Calculated properties

crystal	space group	case	theory	reflectivity at 589 nm [%]	real refractive index (589 nm)	optical extinction coefficient at a wavelength of 589 nm	real refractive index (193 nm)	optical extinction coefficient at a wavelength of 193 nm
MgPdAu6	I4/mmm	-2.4% biaxial strain in the (001) plane	TPSS	63.13	1.703	3.343	1.454	1.514
cubic Al1 Mn4 Ti1	F-43m	-	SG4	70.00	3.301	5.051	1.035	2.149